DFT results

Calculations on CaAgP [P-62m, #189] with HSE06+SOC yield a me* (lightest direction) of 0.038 m_e, a largest principal electron effective mass of 0.11 m_e, a DOS effective mass md* of the conduction band of 0.066 m_e, an electron effective density of states (Nc) at 300 K of 4.2e+17 cm^-3, a hole effective mass of 0.11 m_e and a mh* in the lightest direction of 0.042 m_e.